{"formula": "Hg₃ZnS₂Te₂", "sg": "P3m1", "case": "(0001) biaxial strain, ε∥ = +2.4%, ε⊥ = 0", "xc": "SevenNet-l3i5+D3(BJ) (machine-learned potential)", "strain energy per atom [meV atom⁻¹]": 9.779, "mean in-plane stress σ∥ (positive = tensile) [GPa]": 2.155}
{"formula": "SnSb₃As", "sg": "Cc", "xc": "r²SCAN+rVV10", "computed Eg (direct) [eV]": 0.64, "computed band gap in the presence of spin-orbit coupling [eV]": 0.32}
{"formula": "Hf₃Ti₂Se₈Te₂", "case": "S substitutional on Se (S_Se) (site 1 of 8) in a sheet, 1 out of 16", "xc": "r²SCAN", "vacuum work function [eV]": 5.24}
{"formula": "ScGe(010)/CuCl(110)", "xc": "r²SCAN+rVV10", "remark": "this method failed a lab check: work of separation", "separation work [J/m2]": 1.15}
{"formula": "RePd₁₂", "sg": "Im3̄", "xc": "GFN1-xTB (tight binding)", "longitudinal acoustic velocity (polycrystalline average) [km s⁻¹]": 3.995, "polycrystalline transverse sound velocity [km s⁻¹]": 1.811, "Debye characteristic temperature from elastic data [K]": 239.5}
{"formula": "CuPtS₂", "sg": "Pmna", "xc": "r²SCAN", "Cu 3d partial density of states at the Fermi level per eV per Cu atom": 0.35, "Pt 5d partial density of states at the Fermi level per eV per Pt atom": 0.15, "S 3p partial density of states at the Fermi level per eV per S atom": 0.29}
{"formula": "defect chalcopyrite zinc thiogallate", "case": "electron transport", "xc": "HSE06 + SOC", "(PF/τ)_max (300 K, abs(S) ≥ 100 μV/K) [×10¹⁰ W/(m K² s)]": 2.0, "(PF/τ)_max (600 K, abs(S) ≥ 100 μV/K) [×10¹⁰ W/(m K² s)]": 5.5, "(PF/τ)_max (900 K, abs(S) ≥ 100 μV/K) [×10¹⁰ W/(m K² s)]": 14}
{"formula": "KYTeSe", "sg": "R3m", "xc": "r²SCAN+rVV10", "Vzz at the K nucleus [×10²¹ V/m²]": -1.10, "asymmetry parameter of the electric field gradient at K": 0.00, "magnitude of CQ(K) [MHz]": 1.61, "position of the highest-frequency peak in the potassium NQR spectrum [MHz]": 0.805, "Vzz at the Y nucleus [×10²¹ V/m²]": 0.81, "asymmetry parameter of the electric field gradient at Y": 0.00}
{"formula": "MgCrSi₂O₆", "sg": "C2/c", "xc": "r²SCAN+U", "ΔE_hull [meV atom⁻¹]": 43, "theoretical density [g cm⁻³]": 3.48}
{"formula": "dysprosium arsenide", "sg": "Fm3̄m", "xc": "r²SCAN", "rms vibrational amplitude of dysprosium along a single axis at T = 298 K [Å]": 0.077, "rms vibrational amplitude of arsenic along a single axis at T = 298 K [Å]": 0.075}
{"formula": "Na₂LiPt₂O₆", "sg": "C2/m", "xc": "HSE", "computed energy gap [eV]": 0.24}
{"formula": "Li2CaGeO4", "sg": "I-42m", "case": "(001) surface", "xc": "r²SCAN", "surface ionization energy [eV]": 5.33}